Simulation summary

We ran GGA-PBEsol on SnFeSc3 (Pm-3m) and found that its cell volume V is 105.8 Å³ and its number of formula units Z is 1.

When Zn12NbTa3 (P-6m2) is calculated with SevenNet-l3i5 (machine-learned potential), the volume of the conventional unit cell is 254.7 Å³, the number of formula units Z is 1 and the volume per atom is 15.92 Å³.

When BaMg2PtGe (I4mm) is calculated with r²SCAN, the conventional cell volume is 237.4 Å³, the number of atoms in the cell is 10 and the volume per atom is 23.74 Å³.

We ran DFT-LDA on BaSb4O6 (P4/mmm) and found that its unit cell volume is 171.2 Å³ and its number of formula units Z is 1.